Calculated properties

r2SCAN+U+rVV10 run on C2H8N2O7V2Zn2 (P21) finished: net magnetic moment = 0.00 μB per formula unit
r2SCAN+rVV10 run on α-magnesium pyrovanadate finished: total magnetic moment per formula unit = 0.00 μ_B
DFT-HSE06 run on Eu₂FeH₆ (Fm3̄m) finished: total spin moment = 14.00 μB/formula unit
r2SCAN+rVV10 run on half-Heusler YNiBi finished: total spin moment = 0.00 μB/formula unit
DFT-r2SCAN run on EuRh₅InAs₂ (P4/mmm) finished: net magnetic moment = 6.2 μB/formula unit
DFT-PBEsol run on HfVAlC (P6₃mc) finished: total spin moment per formula unit = 0.00 μB
LAK run on molybdenum(III) bromide (Pmmn) (remark: in its own antiferromagnetic order) finished: net magnetic moment = 0.00 μB per formula unit
DFT-PBE run on GdPtSb (F-43m) (remark: other calculations of this phase find no net moment) finished: total magnetic moment = 7.00 μB per formula unit
DFT-r2SCAN run on CuTaWSe4 (Pmn21) finished: total magnetic moment per formula unit = 0.00 μB
DFT-PBEsol run on TaNb₂VO₈ (P1̄) (remark: another spin order may be lower) finished: net moment = 3.20 μB/formula unit
r2SCAN+U run on Na₄NiO₄ (P1̄) finished: net moment = 0.00 μB/formula unit
r2SCAN+rVV10 run on Mn₂ZrTe₄ (P2₁/m) finished: total magnetic moment = 0.00 μB/formula unit
DFT-r2SCAN run on RbMnF₄ (P2₁/c) finished: magnetic moment = 4.00 μB/formula unit
DFT-r2SCAN run on rubidium ozonide (I4/mcm) finished: magnetic moment per formula unit = 0.00 μB
r2SCAN+rVV10 run on Cs3Cu2Br2Cl3 (R32) finished: total spin moment = 0.00 μB per formula unit
DFT-r2SCAN run on TbNi2Si2 (I4/mmm) (remark: 4f moments left out) finished: total magnetic moment per formula unit = 0.00 μ_B
r2SCAN+rVV10 run on Li₃Ge₂Cl₇ (P1) finished: total spin moment = 0.00 μB per formula unit
r2SCAN+rVV10 run on SnGeAsTe (P4/mmm) finished: net magnetic moment = 0.00 μB per formula unit
DFT-r2SCAN run on La₅Fe₂Al₃ (Cmcm) finished: total spin moment = 0.00 μB/formula unit
r2SCAN+rVV10 run on MgMoO4 (P2/c) finished: net magnetic moment = 0.00 μB/formula unit
DFT (LDA) run on Cr₂AlGaS₆ (Cm) (remark: another spin order may be lower) finished: net moment per formula unit = 6.0 μB
DFT-r2SCAN run on KNaEuTaO₅ (P4/nmm) finished: net moment per formula unit = 0.00 μB
DFT-r2SCAN run on Sc2ZrN3 (P-3m1) finished: total magnetic moment per formula unit = 0.00 μB
DFT-r2SCAN run on YZr₂TaSnC₃ (P6₃mc) finished: net magnetic moment = 0.00 μB/formula unit
DFT-r2SCAN run on Mg₆MnZnO₈ (P4/mmm) (remark: other calculations of this phase find no net moment) finished: total spin moment = 4.99 μB/formula unit
r2SCANh run on Zn₆Ti₁₃O₃₂ (R3) finished: total spin moment = 0.00 μB per formula unit
r2SCAN+rVV10 run on RePdP₂ (Pnma) finished: magnetic moment = 0.00 μB/formula unit
r2SCAN+rVV10 run on ScInSe₃ (P3m1) finished: magnetic moment = 0.00 μB per formula unit
DFT-r2SCAN run on Sc₆Se₅ (C2/m) finished: total spin moment per formula unit = 0.00 μB
r2SCAN+U run on CuNb₂F₁₂ (P1̄) (remark: the magnetic order is undecided) finished: magnetic moment = 1.00 μB per formula unit
vdW-DF2 run on L10 NiFe (P4/mmm) finished: total magnetic moment = 3.23 μB per formula unit
DFT-r2SCAN run on Mn₃CoRu₉ (P1) finished: total magnetic moment per formula unit = 0.00 μ_B